First-principles data

KNaZn3O4 (Cm) | PBEsol | min. optical phonon freq. at Γ (imag. as negative): 93.98 cm⁻¹
Mn2Mo (P6_3/mmc, #194), j: 1.0, double counting: fixed, bands: r2scan, kelvin: 600 | r2SCAN+DMFT at 600 K with J = 1 eV and a fixed double counting | smaller of the magnetic-ion shares of the valence and conduction band edge states in DMFT, taken as 0 when no gap exists or a wide band sets it: 0.00 %